First-principles data

Cu2SiO4 (space group I41/amd), temperature: 300 | Boltzmann equation in r2SCAN+U (remark: without scattering by spins) | mean phonon thermal conductivity κph at 300 K calculated using r2SCAN with a Hubbard U correction: 19.4 W/mK | r2SCAN+U BTE phonon thermal conductivity κph in the direction of poorest heat conduction at 300 K: 5.83 W/mK | ratio of κph along the most conductive direction to that along the least conductive (300 K, Boltzmann equation, r²SCAN+U): 4.49
Al2VO5 (space group C2/c), temperature: 300 | Boltzmann equation in r2SCAN+U (remark: without scattering by spins) | mean phonon thermal conductivity κph at 300 K calculated using r2SCAN with a Hubbard U correction: 14.39 W/mK | r2SCAN+U BTE phonon thermal conductivity κph in the direction of poorest heat conduction at 300 K: 12.94 W/mK | ratio of κph along the most conductive direction to that along the least conductive (300 K, Boltzmann equation, r²SCAN+U): 1.24